Simulation summary

Compound & Symmetry & Functional & S at 298.15 K [J/(mol K)] \\
\hline
Ti$_2$N$_2$S & P-3m1 & PET-OMAD-S (machine-learned potential) & 84.90 \\